DFT results

Q: What does r²SCAN give for MgZn2As2 [P-3m1]?
A: The quadrupole coupling size (Zn) is 1.69 MHz, the highest NQR line (Zn) is 0.508 MHz, the field gradient Vzz (As) is 2.15 ×10²¹ V/m², the field gradient's asymmetry (As) is 0.00, the quadrupole coupling size (As) is 16.1 MHz and the highest NQR line (As) is 8.07 MHz.

Q: What does r²SCAN give for molybdenum iron boride (Mo2FeB2) [P4/mbm, #127]?
A: The percent change of axes for 1 percent of volume (a) is 0.35 and the percent change of axes for 1 percent of volume (c) is 0.30.

Q: What does HSE06 give for lithium orthovanadate (Li3VO4) [P2/c, #13] (uniaxially strained by -1% along [010])?
A: The lattice constant a is 5.015 Å, the lattice constant b is 5.754 Å, the lattice constant c is 4.894 Å, the density is 3.380 g/cm³, the mean distance to the nearest neighbour is 1.856 Å and the shortest distance from V to its first shell of neighbours is 1.717 Å.

Q: What does HSE06 give for Ca6AuSb2 [P-62m, #189]?
A: The theoretical band gap is 0.00 eV.

Q: What does DD-r2SCANH give for cristobalite-type boron phosphate?
A: The excess of the least direct gap over the band gap by DD-r2SCANH is 0.34 eV.

Task: estimate the r2SCAN+rVV10 and r2SCAN result for hexagonal cadmium telluride.
Answer: electron Frohlich coupling 0.303, electron polaron binding 6.3 meV, electron polaron mass 0.099 m_e, hole Frohlich coupling 0.751, hole polaron binding 16 meV and hole polaron mass 0.85 m_e

Q: What does r²SCAN give for Cu3OF5 [P-1, #2]?
A: The elastic constant (C11) is 112 GPa, the elastic constant (C12) is 71.6 GPa, the elastic constant (C13) is 79.2 GPa, the elastic constant (C22) is 114 GPa, the elastic constant (C23) is 69.1 GPa and the elastic constant (C33) is 176 GPa.

Task: estimate the PBEsol result for CsRbCdZn2O4 [Cm, #8].
Answer: volume 16.5 Å³/atom

Task: estimate the r²SCAN result for FeCoCu2Be3 [I4mm, #107] (remark: the magnetic order is undecided).
Answer: lead of parallel spins over the best other order -2 meV per magnetic atom

Task: estimate the r2SCAN+rVV10 result for Tb7MnI12 [R-3] (at 300 K).
Answer: frequency below which heat is carried (50%) 20 cm-1 and frequency below which heat is carried (90%) 64 cm-1

Q: What does r2SCAN+rVV10 with HSE06 band edges give for a N dopant on a S site (N_S) in ordered Hg0.75Cd0.25S [Pmn2_1, #31] (Wyckoff site 2a, (x, y, z) = (0, 0.83, 0.13), atomic chemical potentials minimizing the defect formation energy)?
A: The formation energy with Fermi level at valence band top (charge +3) is 2.89 eV, the formation energy with Fermi level at valence band top (charge +2) is 3.32 eV and the formation energy with Fermi level at valence band top (charge -1) is 4.51 eV.

Q: What does r2SCAN+rVV10 with HSE06 band edges give for the rock-salt KH(100)/tetragonal GeO2(100) interface?
A: The valence offset (film less substrate) is 3.41 eV and the conduction offset (film less substrate) is 4.17 eV.

Q: What does LDA give for SrSnZr2O6 [R3, #146]?
A: The electron effective mass is 1.96 m_e.

Q: What does r²SCAN give for SrRu2O6 [P-31m] (-0.8% biaxial strain in the (10-10) plane)?
A: The lowest optical phonon at the zone centre (negative if imaginary) is 102.4 cm⁻¹.

Q: What does r²SCAN give for ordered Ba0.5Ca0.5Cu [Amm2, #38]?
A: The theoretical band gap is 0.00 eV.

Task: estimate the HSE06 result for Hf2GeTe2 [P-3c1, #165].
Answer: theoretical band gap 0.00 eV